Calculated properties

Rh3AgIn4 (space group R-3m) by DFT (r2SCAN) => ħω_p (intraband, unscreened) 4.35 eV, minimum principal-axis bare plasma energy ħω_p,min 2.82 eV, lowest bulk plasmon energy 11.71 eV, Q_LSP (−ε′/ε″) at 633 nm 0.27, opaque-surface solar absorptance α_sol 41 %, luminous transmittance of a 10 nm thick film 42 %